Task: estimate the r²SCAN with HSE06 band edges result for B on Si's site in Ca4Al2Si2O11 (C2).
Answer: emission width at 300 K (electron capture at charge 0) 0.68 eV

Task: estimate the HSE result for monoclinic ordered SrCuInSe2.5S0.5 (Cm, monoclinic) (remark: doubtful: it includes the strain energy of another functional's geometry).
Answer: energy of mixing from SrCuInS3 and SrCuInSe3 in the Cmcm structure 4.476 meV/atom

Q: What does r²SCAN+rVV10 with HSE06 band edges give for a tellurium vacancy defect (VTe) in tetragonal ordered AgIn0.5Ga0.5Te2 (I-4, tetragonal) (in the growth environment that most promotes this defect)?
A: The formation energy with Fermi level in mid gap is 1.90 eV.

Task: estimate the r²SCAN result for tetragonal MnPd7Sb2Te2 (I4/mmm, tetragonal).
Answer: states at the Fermi level 0.38 per eV per atom

Task: estimate the r²SCAN+rVV10 result for cubic Cs2KGdBr6 (Fm-3m, cubic).
Answer: highest NQR line (Br) 17.4 MHz

Q: What does HSE give for monoclinic ordered BaAl1.5Ga0.5Se4 (Pm, monoclinic)?
A: The lattice constant a is 6.231 Å, the lattice constant b is 11.50 Å, the lattice constant c is 6.514 Å, the density is 4.280 g/cm³, the mean distance to the nearest neighbour is 2.535 Å and the β of the conventional cell is 118.5 °.

Q: What does r²SCAN+rVV10 give for triclinic C6H9ClCuN2O4 (P-1, triclinic)?
A: The elastic constant (C24) is -12.6 GPa, the elastic constant (C25) is 5.9 GPa, the elastic constant (C26) is 7.6 GPa, the elastic constant (C34) is -5.6 GPa, the elastic constant (C35) is 6.1 GPa and the elastic constant (C36) is -1.8 GPa.

Task: estimate the r²SCAN result for tetragonal MgCoPt2 (I4/mmm, tetragonal).
Answer: formation energy -0.5 eV per atom

Task: estimate the r²SCAN+rVV10 result for monoclinic NiNb2S4Se2 (C2/m, monoclinic).
Answer: density of states within about 0.2 eV of the Fermi level 0.174 states/eV per atom

Task: estimate the r²SCAN result for monoclinic Sc2O2(SeO3) (P2_1/c, monoclinic).
Answer: highest polar longitudinal frequency 910 cm-1

Q: What does r²SCAN+D3(BJ)-ATM give for Hf2V3Rh (R-3m)?
A: The calculated band gap is 0.0 eV.

Task: estimate the GGA-PBEsol result for CuCdVO4 (Cmcm).
Answer: net magnetic moment 0.0 μB per atom

Q: What does r²SCAN give for tetragonal CuO (P4_2/mmc, tetragonal)?
A: The formation energy is -0.8 eV per atom.
Measurements on CuO (monoclinic, C2/c) find a formation enthalpy of -156 kJ/mol, or -0.808 eV/atom.

Task: estimate the GGA-PBEsol result for tetragonal ordered SrHf0.5Ti0.5O3 (P4mm, tetragonal) (remark: doubtful).
Answer: mean electron effective mass 0.65 electron masses

Q: What does r²SCAN give for CoNi12Ga3 (P4/mmm)?
A: The formation energy is -0.2 eV per atom.

Q: What does r²SCAN give for rhombohedral CeU4CN4 (R-3m, rhombohedral)?
A: The nearest neighbours (U–N) is 2.42 Å, the nearest neighbours (U–C) is 2.49 Å and the nearest neighbours (Ce–N) is 2.55 Å.

Task: estimate the r²SCAN+U shifted to the HSE06 gap result for NiScF6 (R-3).
Answer: onset of direct absorption at 1 per μm 3.68 eV, calculated onset above band gap 0.11 eV, onset of direct absorption at 10 per μm 3.83 eV, direct absorption at 589 nm 0.00 per μm and efficiency of an ideal solar cell 0.5 μm thick by direct absorption 0.6 %

Task: estimate the r²SCAN+rVV10 result for orthorhombic CsC2N2I3 (Pmmn, orthorhombic).
Answer: energy above hull 457 meV/atom, cohesive energy 3.80 eV/atom, density 3.87 g/cm³ and formation energy with spin-orbit coupling -0.025 eV/atom

Q: What does GGA-PBEsol give for tetragonal ordered InAlAs0.5P2.5 (I-4m2, tetragonal)?
A: The volume is 22 Å³ per atom.

Task: estimate the r²SCAN result for full-Heusler Ru2TiSi (for T = 300 K).
Answer: cubic forces at classical thermal displacements percent of harmonic 10, four phonon percent of heat carrying phonons scattering 5 and tunnelling percent of conductivity 1

Q: What does r²SCAN+rVV10 and HSE06 give for Cs2TaCl6 (Fm-3m)?
A: The strongest infrared line is 291 cm-1, the strongest infrared line's intensity is 687 km/mol, the total infrared intensity is 1033 km/mol and the highest polar longitudinal frequency is 317 cm-1.

Q: What does r²SCAN+rVV10 give for rhombohedral Ba8RhP3Cl4 (R-3m, rhombohedral)?
A: The volume is 34 Å³ per atom.

Task: estimate the r²SCAN result for La2Zr2O7 pyrochlore.
Answer: mean phonon frequency (La) 126 cm-1, mean phonon frequency (Zr) 218 cm-1 and mean phonon frequency (O) 389 cm-1

Q: What does r²SCAN+rVV10 give for a-Si18.7Ge14.7O66.7 (remark: a learned potential made the glass; the cells have voids)?
A: The Cahill-Pohl minimum thermal conductivity at 300 K is 0.85 W/(m K), the Cahill-Pohl minimum thermal conductivity at high temperature is 0.93 W/(m K), the longitudinal speed of sound is 4.70 km/s and the transverse speed of sound is 2.82 km/s.

Q: What does r²SCAN+U give for tetragonal MnZr(AsO4)2 (I-4m2, tetragonal) (for T = 600 K)?
A: The lattice thermal conductivity is 3.6 W/(m K), the isotopically pure lattice thermal conductivity is 3.6 W/(m K), the lattice thermal conductivity in 100 nm grains is 3.0 W/(m K), the lattice thermal diffusivity is 1.1 mm²/s, the isochoric heat capacity is 3.18 MJ/(m³ K) and the heat capacity weighted anharmonic linewidth percent of frequency is 3.7.

Q: What does r²SCAN give for Sr2RhSn8 (P4/mmm)?
A: The states at the Fermi level per eV per atom of its element (Sr 4d) is 0.16, the states at the Fermi level per eV per atom of its element (Rh 4d) is 0.23, the states at the Fermi level per eV per atom of its element (Sn 5s) is 0.041 and the states at the Fermi level per eV per atom of its element (Sn 5p) is 0.20.

Q: What does vdW-DF3-opt1 give for tetragonal Nb3W2V (P4/mmm, tetragonal)?
A: The volume is 16 Å³ per atom.

Q: What does r²SCAN+rVV10 give for monoclinic La6Ge2SbSe3 (C2/m, monoclinic)?
A: The elastic constant (C44) is 64.4 GPa, the elastic constant (C55) is 30.6 GPa, the elastic constant (C66) is 28.2 GPa, the elastic constant (C15) is 17.9 GPa, the elastic constant (C25) is -8.1 GPa and the elastic constant (C35) is -5.4 GPa.

Q: What does MACE-MPA-0 (machine-learned potential) give for trigonal Fe9Al2Ge (P-3m1, trigonal)?
A: The formation energy is -0.1 eV per atom.

Q: What does r²SCAN give for triclinic K4NpO5 (P-1, triclinic)?
A: The energy above hull is 0.0 meV/atom, the cohesive energy is 4.57 eV/atom, the density is 4.43 g/cm³ and the formation energy with spin-orbit coupling is -2.400 eV/atom.

Q: What does DFT-LDA give for cubic ScPdZnSn (F-43m, cubic) (remark: doubtful: it includes the strain energy of another functional's geometry)?
A: The formation energy is -0.6 eV per atom.

Task: estimate the r²SCAN+rVV10 result for rhombohedral Sr2RhCu (R3m, rhombohedral).
Answer: permittivity at 633 nm (ε1) -0.19 and permittivity at 633 nm (ε2) 13